{"formula": "rhombohedral AuVS2", "sg": "R-3m, #166", "xc": "r²SCAN", "elastic constant (C11) [GPa]": 86.9, "elastic constant (C12) [GPa]": 28.8, "elastic constant (C13) [GPa]": 70.1, "elastic constant (C33) [GPa]": 346, "elastic constant (C44) [GPa]": 18.1, "elastic constant (C14) [GPa]": 0.5}
{"formula": "monoclinic Ca3PdAl3", "sg": "C2/m, #12", "xc": "r²SCAN", "elastic constant (C44) [GPa]": 33.6, "elastic constant (C55) [GPa]": 34.5, "elastic constant (C66) [GPa]": 21.8, "elastic constant (C15) [GPa]": -1.1, "elastic constant (C25) [GPa]": 8.0, "elastic constant (C35) [GPa]": -4.1}
{"formula": "triclinic YFeSn2", "sg": "P-1, #2", "xc": "r²SCAN", "elastic constant (C11) [GPa]": 100, "elastic constant (C12) [GPa]": 34.8, "elastic constant (C13) [GPa]": 66.8, "elastic constant (C22) [GPa]": 80.8, "elastic constant (C23) [GPa]": 54.7, "elastic constant (C33) [GPa]": 126}
{"formula": "FeTi3Sn2(PO4)6", "sg": "P1", "xc": "r²SCAN+U", "elastic constant (C44) [GPa]": 36.3, "elastic constant (C55) [GPa]": 36.6, "elastic constant (C66) [GPa]": 46.1, "elastic constant (C14) [GPa]": 2.9, "elastic constant (C15) [GPa]": -1.0, "elastic constant (C16) [GPa]": 0.7}
{"formula": "triclinic Rh(SO4)F", "sg": "P-1, #2", "xc": "r²SCAN", "elastic constant (C24) [GPa]": -24.1, "elastic constant (C25) [GPa]": 13.4, "elastic constant (C26) [GPa]": -17.5, "elastic constant (C34) [GPa]": 6.1, "elastic constant (C35) [GPa]": -10.7, "elastic constant (C36) [GPa]": -10.7}
{"formula": "monoclinic Ga2CrMoO6", "sg": "C2/c, #15", "xc": "r²SCAN+U", "elastic constant (C44) [GPa]": 77.8, "elastic constant (C55) [GPa]": 65.3, "elastic constant (C66) [GPa]": 67.3, "elastic constant (C15) [GPa]": 0.2, "elastic constant (C25) [GPa]": 9.5, "elastic constant (C35) [GPa]": -2.8}
{"formula": "orthorhombic SrPd2P4", "sg": "Fddd, #70", "xc": "r²SCAN", "elastic constant (C11) [GPa]": 158, "elastic constant (C12) [GPa]": 69.6, "elastic constant (C13) [GPa]": 73.7, "elastic constant (C22) [GPa]": 157, "elastic constant (C23) [GPa]": 80.0, "elastic constant (C33) [GPa]": 159}
{"formula": "monoclinic C5H6S4", "sg": "C2/c, #15", "xc": "r²SCAN+rVV10", "elastic constant (C44) [GPa]": 4.9, "elastic constant (C55) [GPa]": 8.9, "elastic constant (C66) [GPa]": 6.9, "elastic constant (C15) [GPa]": -0.6, "elastic constant (C25) [GPa]": -1.4, "elastic constant (C35) [GPa]": 4.4}
{"formula": "orthorhombic Hf2MoZn2", "sg": "Cmmm, #65", "xc": "r²SCAN", "elastic constant (C11) [GPa]": 203, "elastic constant (C12) [GPa]": 112, "elastic constant (C13) [GPa]": 117, "elastic constant (C22) [GPa]": 177, "elastic constant (C23) [GPa]": 81.3, "elastic constant (C33) [GPa]": 178}
{"formula": "hexagonal InTe", "sg": "P63/mmc, #194", "xc": "r²SCAN+rVV10", "elastic constant (C11) [GPa]": 56.1, "elastic constant (C12) [GPa]": 17.8, "elastic constant (C13) [GPa]": 9.6, "elastic constant (C33) [GPa]": 30.2, "elastic constant (C44) [GPa]": 8.4}
{"formula": "Nb2NiSi2", "sg": "Immm", "xc": "r²SCAN", "elastic constant (C44) [GPa]": 163, "elastic constant (C55) [GPa]": 123, "elastic constant (C66) [GPa]": 147}
{"formula": "monoclinic Au3Sn2Sb2", "sg": "C2/m, #12", "xc": "r²SCAN+rVV10", "elastic constant (C11) [GPa]": 111, "elastic constant (C12) [GPa]": 60.5, "elastic constant (C13) [GPa]": 69.2, "elastic constant (C22) [GPa]": 121, "elastic constant (C23) [GPa]": 70.0, "elastic constant (C33) [GPa]": 103}